Computed values

Fr₅HCl₄ [No. 87] / mBEEF / unit-cell volume (Z = 2): 907.1 Å³